Formula, Space group, System, Theory, Remark, Result
ScPtNiGa, "P6_3mc, hexagonal", -, optPBE-vdW, doubtful: it includes the strain energy of another functional's geometry, formation energy -0.81 eV per atom
C2H7N3O3, "Pna2_1, orthorhombic", -, r2SCAN+rVV10, -, elastic constant (C44) 7.5 GPa; elastic constant (C55) 22.4 GPa; elastic constant (C66) 11.1 GPa
La2SeSF2, "P4mm, tetragonal", -, r2SCAN+SOC, -, valence spin splitting 0.00 meV; conduction spin splitting 0.00 meV
MgMn2Pd3, "P2/m, monoclinic", -, r2SCAN meta-GGA, -, "electrons per atom (filled shells, Mn 3d) 5.4; band centre from the Fermi level (filled shells, Mn 3d) -3.83 eV; electrons per atom (filled shells, Pd 4d) 9.5; band centre from the Fermi level (filled shells, Pd 4d) -3.69 eV"
MnGaGe, P4/nmm, +2% biaxial strain in the (001) plane, DFT (PBEsol), -, volume 15.0 Å³ per atom
ZrNiAs, "P-6m2, hexagonal", -, r2SCAN meta-GGA, -, wavelength (dip in reflectance) 400 nm; reflectance (dip in reflectance) 41 %
ordered CdSiAs1.5P0.5, "C2, monoclinic", -, r2SCAN+SOC, -, "undoped conductivity over relaxation time (best conducting, 900 K) 0.0011 ×10¹⁸ per Ω m s; undoped conductivity over relaxation time (second, 900 K) 0.0010 ×10¹⁸ per Ω m s; undoped conductivity over relaxation time (third, 900 K) 0.00089 ×10¹⁸ per Ω m s"
Na3ClBr2, P-3m1, -, MACE-MPA-0 (machine-learned potential), -, lowest optical phonon at the zone centre (negative if imaginary) 55.89 cm⁻¹